Calculated properties

PBEsol0 gives AuBiTe in C2/c, No. 15 a unit cell volume (Z = 8) of 671.1 Å³. r²SCAN+rVV10 predicts that MgNi2Sb in Fm-3m has a unit cell volume (16 atoms) of 225.8 Å³. PBE+D3 predicts that InGa3Sb4 in Amm2, No. 38 has a unit cell volume of 500.3 Å³ and a number of formula units Z of 2. PBEsol predicts that B2 CoAl has a unit cell volume (Z = 1) of 22.47 Å³. HSE06 gives InAlGa2As4 in I-4, No. 82 a unit cell volume of 387.3 Å³ and a number of formula units Z of 2. rev-vdW-DF2 predicts that 1T-TaSe2 has a unit cell volume (3 atoms) of 65.46 Å³. PBEsol gives CuAsTe in P-3m1, No. 164 a unit cell volume of 146.7 Å³ and a number of formula units Z of 2. PBEsol predicts that Zr2W2C3 in R3m, No. 160 has a unit cell volume (hexagonal axes, Z = 3) of 261.1 Å³. r²SCAN predicts that Li5PO5 in C2/m has a unit cell volume of 174.6 Å³, a number of formula units Z of 2 and a volume per atom of 7.936 Å³. HSE06 predicts that LiBF4 in Cmcm, No. 63 has a unit cell volume (Z = 4) of 256.3 Å³ and a volume per atom of 10.68 Å³. r²SCAN gives PuNi in Fd-3m, No. 227 a unit cell volume (16 atoms) of 244.8 Å³. LDA gives SnGe3SSe3 in Pm, No. 6 a unit cell volume of 175.9 Å³ and a number of formula units Z of 1. LDA gives Os2P2NCl in Pc, No. 7 a unit cell volume (12 atoms) of 163.7 Å³. r²SCAN predicts that TlTaTe3 in P6_3/mmc, No. 194 has a unit cell volume of 330.1 Å³ and a number of formula units Z of 2. r²SCAN gives BaAl2As2 in R-3m, No. 166 a unit cell volume (hexagonal axes) of 395.8 Å³, a number of formula units Z of 3 and a volume per atom of 26.39 Å³. r²SCAN predicts that ordered BaSn0.5Ge0.5O3 in Fm-3m, No. 225 has a unit cell volume of 518.4 Å³ and a number of atoms in the cell of 40. r²SCAN predicts that Ba2ZnGe2OS6 in P-42_1m, No. 113 has a unit cell volume (24 atoms) of 602.4 Å³. r²SCAN gives ordered In0.5Al0.5P in I-42d, No. 122 a unit cell volume of 366.7 Å³, a number of atoms in the cell of 16 and a volume per atom of 22.92 Å³. mBEEF gives Pt2TeSe in P-6m2 a unit cell volume of 78.10 Å³ and a number of atoms in the cell of 4. MACE-MPA-0 (machine-learned potential) gives α-WSi2 a unit cell volume of 81.07 Å³, a number of atoms in the cell of 6 and a volume per atom of 13.51 Å³. r²SCAN+rVV10 predicts that Lu2CBr2 in R-3m, No. 166 has a unit cell volume (hexagonal axes) of 328.9 Å³, a number of atoms in the cell of 15 and a volume per atom of 21.93 Å³. HISS+SOC gives Y2HfP3 in I4/mmm, No. 139 a unit cell volume of 248.4 Å³, a number of atoms in the cell of 12 and a volume per atom of 20.70 Å³. HSE06+D3 predicts that Hf5Se2S13 in P2_1/m, No. 11 has a unit cell volume of 795.6 Å³ and a number of formula units Z of 2. PBEsol gives boron subarsenide (B6As) a unit cell volume (hexagonal axes) of 385.7 Å³ and a number of formula units Z of 6.